DFT results

crystal, symmetry, functional, result
HfCuTlS3, Cmcm, hybrid DFT (HSE06), unit cell volume 522.0 Å³; number of atoms in the cell 24; volume per atom 21.75 Å³
AgLaSe2, Amm2, HSEsol, unit cell volume 202.3 Å³; number of atoms in the cell 8
AlCa2Ge3, Pnma, DFT (r2SCAN), unit cell volume (Z = 4) 548.4 Å³
PbGdCuSe3, Cmcm, r2SCAN+rVV10, unit cell volume (24 atoms) 579.8 Å³
RuIr, P4/mmm, DFT (PBEsol), unit cell volume 27.38 Å³; number of atoms in the cell 2
chalcopyrite GaInP2, I-42d, r2SCAN+rVV10, unit cell volume 361.8 Å³; number of formula units Z 4; volume per atom 22.61 Å³
SbSeCl, C2/m, DFT-LDA, unit cell volume 316.8 Å³; number of atoms in the cell 12
Al2SbP, R3m, MACE-MPA-0 (machine-learned potential), unit cell volume (hexagonal axes) 296.6 Å³; number of formula units Z 3
zinc blende CdS, F-43m, DFT (PBE), unit cell volume 208.8 Å³; number of atoms in the cell 8
TcNb4Si, P4/mcc, DFT (r2SCAN), unit cell volume (12 atoms) 203.8 Å³; volume per atom 16.98 Å³
MnNi2F6, P312, DFT (PBE), unit cell volume 106.4 Å³; number of formula units Z 1
Al4InP2As3, Imm2, MACE-MPA-0+D3(BJ) (machine-learned potential), unit cell volume 453.0 Å³; number of formula units Z 2
ZnSc3B4, Pmmm, DFT (r2SCAN), unit cell volume (8 atoms) 96.96 Å³
WSnO5, Pm, DFT (r2SCAN), unit cell volume (Z = 2) 179.3 Å³
Tl2GeSe3, P-1, DFT (PBEsol), unit cell volume 338.2 Å³; number of formula units Z 2
PtTi2W, P4/mmm, DFT (r2SCAN), unit cell volume (4 atoms) 61.93 Å³
Mn12Ge4N3, P4/m, DFT (r2SCAN), unit cell volume (19 atoms) 246.6 Å³; volume per atom 12.98 Å³
RhMg2Sr, R3m, r2SCAN+SOC, "unit cell volume (hexagonal axes, Z = 3) 311.5 Å³"
ordered In0.5Ga0.5As, I-42d, DFT (PBEsol), unit cell volume (16 atoms) 404.3 Å³
ZnAu2Al, P4/mmm, HISS+SOC, unit cell volume (Z = 1) 62.78 Å³
RbSbTe2, R3m, OFR2, "unit cell volume (hexagonal axes, 12 atoms) 437.1 Å³"
Na2YAuF6, Fm-3m, revPBE, unit cell volume 794.0 Å³; number of formula units Z 4
TiPbO4, I41md, DFT (r2SCAN), unit cell volume 291.6 Å³; number of formula units Z 4; volume per atom 12.15 Å³
Co3Ta, P63/mmc, DFT (PBEsol), unit cell volume 92.39 Å³; number of atoms in the cell 8